[PBEsol] LuAl26B54 in R-3m, rhombohedral: unit cell volume (hexagonal axes) = 2080 Å³, number of atoms in the cell = 243
[PBEsol] Ti6Tl2O in Fm-3m, cubic: unit cell volume (36 atoms) = 568.8 Å³
[PBEsol] BaAuZn2Si in I4mm, tetragonal: cell volume = 207.1 Å³, number of formula units Z = 2
[rev-vdW-DF2] aluminium chloride in C2/m, monoclinic: volume of the conventional unit cell = 355.8 Å³, number of formula units Z = 4, volume per atom = 22.24 Å³
[HISS] Ti3V2Mo in Cmmm (remark: not the ground state; doubtful): volume of the unit cell = 183.1 Å³, number of formula units Z = 2
[PET-OMat-S (machine-learned potential)] AgCrSSe in R3m, rhombohedral: volume of the conventional unit cell (hexagonal axes, Z = 3) = 225.3 Å³, volume per atom = 18.78 Å³
[r2SCAN+U+rVV10] MnFe6In5O18 in Pnnm, orthorhombic: conventional cell volume (Z = 2) = 691.8 Å³
[r2SCAN] Sr4OSe3 in P4/mmm, tetragonal: unit cell volume (8 atoms) = 223.7 Å³
[r2SCAN+rVV10] ZnSnGe2Cl8 in P-1, triclinic: conventional cell volume = 312.0 Å³, number of formula units Z = 1
[r2SCAN] AsPO5 in C2/c, monoclinic: volume of the conventional unit cell (Z = 4) = 297.4 Å³
[r2SCAN+rVV10] Ba3SiBr2 in Immm, orthorhombic: unit-cell volume = 461.0 Å³, number of formula units Z = 2
[r2SCAN] Nb6SnSb in Pm-3: unit-cell volume = 148.3 Å³, number of formula units Z = 1, volume per atom = 18.54 Å³
[r2SCAN] RbKPbO3 in C2/c, monoclinic: cell volume V = 473.8 Å³, number of atoms in the cell = 24
[r2SCAN+rVV10] KAgPS3 in C2/m, monoclinic: cell volume = 565.2 Å³, number of formula units Z = 4
[r2SCAN+rVV10] NbVO4F2 in P-1, triclinic: cell volume (Z = 2) = 195.8 Å³, volume per atom = 12.24 Å³
[PBEsol] pyrite-type silicon diarsenide in Pa-3, cubic: unit cell volume = 219.4 Å³, number of atoms in the cell = 12